Computed values

* zinc molybdenum nitride (Zn3MoN4) in Pmn2_1: r2SCAN+D4 formation enthalpy -0.4 eV atom⁻¹
* calcium lanthanum silicide (CaLaSi4) in P6/mmm: DFT (r2SCAN) formation enthalpy -0.5 eV atom⁻¹
* copper magnesium oxide (Cu2Mg7O10) in C2/m: r2SCAN+rVV10 formation enthalpy -2.4 eV atom⁻¹
* cesium lithium nickel oxide (Cs3LiNi2O4) in I4/mmm: DFT (r2SCAN) formation enthalpy -1.2 eV atom⁻¹
* copper niobium sulfide (CuNbS2) in P6_3/mmc, no spin: DFT-PBE formation enthalpy -0.8 eV atom⁻¹
* Cs3Sb2Br9 in P-3m1: r2SCAN+rVV10 formation enthalpy -1.3 eV atom⁻¹
* CuAl5Se8 in F-43m: DFT (r2SCAN) formation enthalpy -0.9 eV atom⁻¹
* Pa2USn in P4/mmm: DFT (r2SCAN) formation enthalpy -0.2 eV atom⁻¹
* fluorite-type CoSi2 in Fm-3m: DFT-PBE formation enthalpy -0.5 eV atom⁻¹ [lab value: formation enthalpy = -102.8 kJ/mol]
* RhPS in Pmn2_1: DFT (r2SCAN) formation enthalpy -0.8 eV atom⁻¹
* lithium lutetium fluoride (Li3LuF6) in C2: r2SCAN+rVV10 formation enthalpy -3.6 eV atom⁻¹
* SnVF6 in R-3: r2SCAN+U formation enthalpy -2.9 eV atom⁻¹